First-principles data

formula  symmetry  theory  result
Cu$_{2}$SiTeS$_{2}$  Imm2  r²SCAN+rVV10  unit cell volume 238.3 Å³; number of atoms in the cell 12
gallium aluminum nitride (GaAlN$_{2}$)  P3m1  PBEsol  unit cell volume 43.77 Å³; number of formula units Z 1